Compound  Symmetry  Functional  Inverse screening length [Å⁻¹]
orthorhombic ZnGeN2  Pna21  a fit to the RPA's screening (on r2SCAN's bands)  1.42
Li2Sr2GaAlN4  P-1  a fit to the RPA's screening (on r2SCAN's bands)  1.33